First-principles data

GaNiTi in No. 189 was studied in r²SCAN, where its unscreened Drude plasma energy equals 2.26 eV, its lowest bulk plasmon energy equals 15.62 eV, its solar-weighted absorptance of an optically thick sample equals 43 %, its VLT (10 nm film) equals 17 % and its mean imaginary dielectric constant ε₂ due to interband transitions at wavelengths of 800 to 2500 nm equals 29.

Within r²SCAN, Cu6LuO8Br in No. 225 is found to have an unscreened Drude plasma energy of 1.28 eV, a lowest bulk plasmon energy of 12.71 eV, a solar-weighted absorptance of an optically thick sample of 72 %, a VLT (10 nm film) of 56 % and a mean imaginary dielectric constant ε₂ due to interband transitions at wavelengths of 800 to 2500 nm of 7.6.

InZn6Mg6 in No. 71 was studied in r²SCAN, where its unscreened Drude plasma energy equals 7.04 eV, its minimum principal-axis bare plasma energy ħω_p,min equals 6.62 eV, its lowest bulk plasmon energy equals 11.77 eV, its Q_LSP (−ε′/ε″) at 633 nm equals 2.1, its solar-weighted absorptance of an optically thick sample equals 13 % and its VLT (10 nm film) equals 17 %.

IrMnNi2O8 in No. 65 was studied in r2SCAN+U, where its unscreened Drude plasma energy equals 2.14 eV, its minimum principal-axis bare plasma energy ħω_p,min equals 1.79 eV, its lowest bulk plasmon energy equals 7.87 eV, its solar-weighted absorptance of an optically thick sample equals 62 %, its VLT (10 nm film) equals 49 % and its hyperbolic bandwidth equals 0.00 eV.